monoclinic Ru3PtZn in C2/c
functional: HSE06
volume of the conventional unit cell: 273.4 Å³
number of formula units Z: 4
volume per atom: 13.67 Å³

B2 iron rhodium in Pm-3m
functional: LDA
volume of the conventional unit cell: 25.29 Å³
number of formula units Z: 1

stishovite (silicon dioxide)
functional: MACE-MPA-0 (machine-learned potential)
volume of the conventional unit cell: 48.73 Å³
number of formula units Z: 2
volume per atom: 8.122 Å³

Si2CO6 in I41/a
functional: r²SCAN+rVV10
volume of the conventional unit cell: 954.7 Å³
number of formula units Z: 8
volume per atom: 13.26 Å³

orthorhombic Zn2Al2O5 in Ima2
functional: rigid-ion Morse (force field)
volume of the conventional unit cell (36 atoms): 342.3 Å³

Li2MoZn7 in Cmmm
functional: r²SCAN
volume of the conventional unit cell: 278.8 Å³
number of atoms in the cell: 20

cubic HfGa7 in Fm-3m
functional: r²SCAN
volume of the conventional unit cell: 556.4 Å³
number of formula units Z: 4
volume per atom: 17.39 Å³

NdCu2Si2 in I4/mmm
functional: r²SCAN
volume of the conventional unit cell (10 atoms): 163.7 Å³

rhombohedral In3Te2 in R-3m
functional: r²SCAN
volume of the conventional unit cell (hexagonal axes): 560.1 Å³
number of atoms in the cell: 15

tetragonal W3Cr5 in P4/mmm
functional: HSE06
volume of the conventional unit cell (Z = 1): 104.0 Å³

triclinic K3ZnF6 in P-1
functional: vdW-DF-C09
volume of the conventional unit cell: 161.9 Å³
number of atoms in the cell: 10

Li7Au2N3 in R-3m
functional: GGA-PBE
volume of the conventional unit cell (hexagonal axes): 424.6 Å³
number of formula units Z: 3

orthorhombic HgZnSe2 in Pna21
functional: LDA
volume of the conventional unit cell: 395.5 Å³
number of formula units Z: 4

trigonal Ga2PAs in P3m1
functional: MACE-MPA-0+D3(BJ) (machine-learned potential)
volume of the conventional unit cell: 86.50 Å³
number of formula units Z: 1

monoclinic In4HfGeSi2O14 in Cm
functional: GGA-PBEsol
volume of the conventional unit cell: 570.8 Å³
number of atoms in the cell: 44

stannite Cu2HgGeTe4 in I-42m
functional: r²SCAN
volume of the conventional unit cell: 458.8 Å³
number of formula units Z: 2